Computed values

Compound	Symmetry	Functional	Result
AlYSc$_2$O$_6$	R32	GGA-PBE	unit-cell volume (hexagonal axes, 30 atoms) 366.7 Å³
Ta$_8$W	I4/mmm	EAM (force field)	unit-cell volume (Z = 2) 318.9 Å³
CuZn2O3	P3m1	MACE-MPA-0 (machine-learned potential)	unit-cell volume 73.48 Å³; number of formula units Z 1
Y$_2$ScIrAl$_3$Sn$_2$	Amm2	SevenNet-0 (machine-learned potential)	unit-cell volume 386.5 Å³; number of atoms in the cell 18
VSb$_2$	I4/mcm	r²SCAN+D3(BJ)	unit-cell volume (Z = 4) 235.3 Å³
IrSi	Pm-3m	r2SCAN meta-GGA	unit-cell volume 26.54 Å³; number of atoms in the cell 2; volume per atom 13.27 Å³
FeZn$_4$O$_5$	P1	PBE+U	unit-cell volume 252.0 Å³; number of formula units Z 2
Hf$_2$Sb$_3$Te	Pnnm	r2SCAN meta-GGA	unit-cell volume 595.0 Å³; number of formula units Z 4; volume per atom 24.79 Å³
Ti$_2$Co$_4$SnSi	R$\bar{3}$m	GGA-PBE	unit-cell volume (hexagonal axes) 312.2 Å³; number of formula units Z 3; volume per atom 13.01 Å³
Sr$_2$HfZrO$_6$	P4/mmm	GGA-PBE	unit-cell volume 143.6 Å³; number of formula units Z 1
In8P7Sb	P-4m2	HSE06 hybrid DFT	unit-cell volume (16 atoms) 427.1 Å³
BaHgAsF	P4/nmm	r2SCAN meta-GGA	unit-cell volume 187.5 Å³; number of atoms in the cell 8
TiWC	P3m1	rVV10	unit-cell volume 38.35 Å³; number of formula units Z 1; volume per atom 12.78 Å³
Ba$_2$CaWO$_6$	C2/m	HSE06 hybrid DFT	unit-cell volume 296.7 Å³; number of formula units Z 2
Ti2TaNbRu4	P4/mmm	PET-OMAD-S (machine-learned potential)	unit-cell volume 118.8 Å³; number of formula units Z 1
Cd$_3$S$_2$Se	P3m1	GGA-PBEsol	unit-cell volume 155.5 Å³; number of formula units Z 1